Computed values

zirconium oxide sulfide in P2_13, zirconium vacancy defect (Vac_Zr), under the most favorable growth conditions for the defect by r2SCAN with HSE06 band edges -> formation energy with the Fermi level at midgap 4.54 eV
hexagonal delafossite copper scandium oxide, substitutional nitrogen on the oxygen site (N_O), under the most favorable growth conditions for the defect by r2SCAN with HSE06 band edges (remark: further charges may be stable) -> formation energy with the Fermi level at midgap 3.19 eV
strontium lanthanum gallate in I4mm, substitutional fluorine on the oxygen site (F_O), 2a site (0, 0, 0.81), most favorable growth conditions for the defect by r2SCAN with HSE06 band edges (remark: further charges may be stable) -> formation energy with the Fermi level at midgap -0.18 eV
Y2CaS4 in Pnma, sulfur self-interstitial (S_i), under the most favorable growth conditions for the defect by r2SCAN with HSE06 band edges (remark: further charges may be stable) -> formation energy with the Fermi level at midgap 0.90 eV